When N7H5 in P21/c is calculated with r2SCAN+rVV10, the density-of-states mass of conduction electrons is 2.6 mₑ, the N_C (300 K) is 1.1e+20 cm⁻³, the energy of the next conduction band above the lowest one is 0.08 eV, the hole effective mass is 7.6 mₑ, the density-of-states mass m_d* for holes is 10 mₑ and the effective density of states for holes at T = 300 K is 8e+20 cm⁻³.